* silver thioarsenate (Ag3AsS4) [Pmn21, orthorhombic], Ag interstitial: HSE06 (+/−) level relative to the valence band maximum 1.36 eV, (+/−) level's depth below the conduction band minimum 0.21 eV
* La2Pd6Si [R-3m, rhombohedral]: r2SCAN reflectance at 450 nm 49 %, reflectance at 550 nm 49 %, reflectance at 633 nm 48 %, reflectance at 650 nm 48 %
* Sr2NbN3 [C2/c, monoclinic], Nb monovacancy: r2SCAN with HSE06 band edges number of unpaired electrons in the -5 charge state 0.00
* CuCr(PO4)2 [P21/m, monoclinic]: r2SCAN+U rms vibrational amplitude of Cu in the a direction at 298 K 0.072 Å, rms displacement of Cu along the b axis at 298 K 0.072 Å, rms displacement of Cu along c at 298 K 0.068 Å, rms vibrational amplitude of Cr in the a direction at 298 K 0.063 Å, rms displacement of Cr along the b axis at 298 K 0.063 Å, rms displacement of Cr along c at 298 K 0.062 Å
* amorphous Al50Si24Zr14Hf12 oxynitride with 9% N: r2SCAN+rVV10 (remark: a learned potential made the glass; this method failed its lab check; its conductivities tend to be low) thermal conductivity (Allen-Feldman, 100 K) 0.410 W/(m K), thermal conductivity (Allen-Feldman, 150 K) 0.603 W/(m K), thermal conductivity (Allen-Feldman, 200 K) 0.749 W/(m K), thermal conductivity (Allen-Feldman, 250 K) 0.857 W/(m K), thermal conductivity (Allen-Feldman, 400 K) 1.04 W/(m K), thermal conductivity (Allen-Feldman, 500 K) 1.10 W/(m K)
* C14H8ClCuN5O4 [Cc]: r2SCAN+rVV10 width of the fully spin-polarized energy window below the VBM 0.01 eV, opposite-spin conduction band edge above the CBM 1.05 eV
* orthorhombic lanthanum ferrite [Pnma, orthorhombic]: r2SCAN+U computed lowest direct bandgap 2.69 eV
* ScCr2Si2 [I4/mmm]: MACE-MPA-0 (machine-learned potential) (remark: not the ground state; without LO-TO splitting) highest-frequency Γ mode without LO–TO splitting 395 cm^-1
* zinc cyanamide (ZnCN2) [R-3m, rhombohedral]: r2SCAN + spin-orbit coupling valence-band spin-splitting energy 0.00 meV, spin-splitting parameter α of the valence band 0.00 eV Å, conduction band spin-splitting energy 0.00 meV, linear spin-splitting coefficient of the conduction band 0.00 eV Å
* BaSrMnO4 [I4mm, tetragonal]: r2SCAN+U rms displacement of O along c at 298 K 0.080 Å, root mean square atomic displacement (O, ⊥ c, 298 K) 0.079 Å
* niobium dioxyfluoride (NbO2F) [Imma, orthorhombic]: r2SCAN average Bader charge of Nb 2.98 e, average Bader charge of O -1.12 e, average Bader charge of F -0.73 e
* MnSn3Se4 [Cmmm, orthorhombic]: r2SCAN+rVV10 N_3d(E_F) of Mn in states/(eV·Mn atom) 0.002, N_5s(E_F) of Sn in states/(eV·Sn atom) 0.001, N_5p(E_F) of Sn in states/(eV·Sn atom) 0.006, N_4p(E_F) of Se in states/(eV·Se atom) 0.001